DFT results

Within self-consistent phonons (a learned potential corrected by r2SCAN, on DFT's structure as the potential relaxed it when warm), Sc2GaAl5 (P4/mmm) (temperature: 77) is found to have a vibrational entropy at 77 K by SCPH in a potential corrected to r2SCAN of 23.2 J/(mol K) and a temperature from which it is stable by SCPH in a potential corrected to r2SCAN of 0.0 K.